## orthorhombic CsCe₂CuSeS₃ [Cmcm, orthorhombic]
r2SCAN+rVV10 results
mean Bader atomic volume of cesium: 35.0 Å3
mean Bader atomic volume of cerium: 20.7 Å3
mean Bader atomic volume of copper: 14.2 Å3
mean Bader atomic volume of selenium: 39.2 Å3
mean Bader atomic volume of sulfur: 28.8 Å3